We ran PET-MAD-S 1.6+D3(BJ) (machine-learned potential) on CsClF2 [C2/m] and found that its cell volume V (Z = 2) is 220.6 Å³ and its volume per atom is 27.58 Å³.
When GeAs2Te4 [P63mc] is calculated with rev-vdW-DF2, the conventional cell volume is 394.7 Å³ and the number of formula units Z is 2.
When rock-salt HfC is calculated with SevenNet-l3i5 (machine-learned potential), the unit cell volume (Z = 4) is 100.6 Å³.
We ran DFT (PBE) on chalcopyrite AgInTe2 and found that its conventional cell volume is 560.7 Å³ and its number of formula units Z is 4.
When ScIrSn [P-62m] is calculated with r2SCAN meta-GGA, the volume of the unit cell is 169.1 Å³ and the number of formula units Z is 3.
We ran DFT-LDA on rock-salt TlCl and found that its unit cell volume (Z = 4) is 236.2 Å³.
We ran r2SCAN meta-GGA on ordered HgS0.25Se0.75 [P3m1] and found that its unit cell volume (8 atoms) is 229.5 Å³.
When W3S7 [P2] is calculated with r²SCAN+rVV10, the unit cell volume is 1205 Å³ and the number of formula units Z is 6.
We ran DFT-LDA on PbZnS2 [Pmn21] and found that its volume of the conventional unit cell (8 atoms) is 188.9 Å³.
We ran DFT (PBEsol) on GaAl3N4 [I-42m] and found that its cell volume is 171.1 Å³ and its number of formula units Z is 2.
We ran r2SCAN meta-GGA on InAl2P3 [Imm2] and found that its volume of the unit cell (12 atoms) is 265.2 Å³.
When Mn5Si [R32] is calculated with optB88-vdW (remark: doubtful: the cell isn't fully relaxed), the conventional cell volume (hexagonal axes, Z = 3) is 196.7 Å³ and the volume per atom is 10.93 Å³.
When CaZnPCl [P63mc] is calculated with HSE06 hybrid DFT, the cell volume V (Z = 2) is 184.2 Å³ and the volume per atom is 23.03 Å³.
We ran DFT (PBEsol) on AgPd5Al4 [P4/mmm] and found that its cell volume V (10 atoms) is 143.6 Å³ and its volume per atom is 14.36 Å³.
When BeP2O6 [C2] is calculated with r2SCAN meta-GGA, the cell volume V is 597.6 Å³ and the number of formula units Z is 4.
We ran r2SCAN meta-GGA on Sr3Co4Ga4 [I-43m] and found that its unit cell volume (22 atoms) is 437.6 Å³.
We ran GFN1-xTB (tight binding) on ordered Si0.5Ge0.5 [Pmm2] and found that its volume of the unit cell (8 atoms) is 185.2 Å³.
We ran GAM on Cd6Zn2Se5Te3 [P3m1] and found that its volume of the conventional unit cell is 518.6 Å³, its number of formula units Z is 1 and its volume per atom is 32.41 Å³.
When InF3 [R-3c] is calculated with r2SCAN meta-GGA, the cell volume (hexagonal axes) is 354.8 Å³ and the number of formula units Z is 6.
We ran r2SCAN meta-GGA on Cu2ZnSnSe3Te [Cm] and found that its cell volume is 390.8 Å³ and its number of formula units Z is 2.
When LaLu2SbO6 [R32] is calculated with DFT (PBE), the cell volume (hexagonal axes) is 438.8 Å³ and the number of atoms in the cell is 30.
We ran BEEF-vdW on PbF2 [Fm-3m] and found that its cell volume is 222.6 Å³ and its number of formula units Z is 4.
We ran DFT (PBEsol) on matlockite-type SrFI and found that its unit-cell volume (Z = 2) is 157.1 Å³ and its volume per atom is 26.18 Å³.
When ZnIrH6 [R-3] is calculated with r2SCAN meta-GGA, the unit cell volume (hexagonal axes, 24 atoms) is 183.0 Å³ and the volume per atom is 7.626 Å³.
We ran r²SCAN+rVV10 on Pd4AuCu [P4/mmm] and found that its volume of the unit cell is 87.41 Å³, its number of formula units Z is 1 and its volume per atom is 14.57 Å³.
When TiRhBi [F-43m] is calculated with vdW-DF3-opt2, the volume of the unit cell is 241.8 Å³ and the number of atoms in the cell is 12.
We ran PET-OMat-S (machine-learned potential) on YTiAg4 [Cmmm] and found that its cell volume is 233.5 Å³ and its number of formula units Z is 2.
When HfZr3Si4 [Pm] is calculated with vdW-DF-cx, the unit cell volume is 139.1 Å³, the number of formula units Z is 1 and the volume per atom is 17.38 Å³.
We ran r²SCAN-L on Sb4O7 [P-1] and found that its volume of the conventional unit cell is 325.6 Å³ and its number of atoms in the cell is 22.
We ran HISS on ordered AlP0.6Sb0.4 [R3m] and found that its conventional cell volume (hexagonal axes, 30 atoms) is 706.3 Å³.
When TaSCl3 [Pc] is calculated with r²SCAN+rVV10, the unit cell volume (Z = 2) is 253.0 Å³.
We ran r2SCAN meta-GGA on Ni5SnSiP3 [Cmc21] and found that its unit cell volume is 523.2 Å³ and its number of atoms in the cell is 40.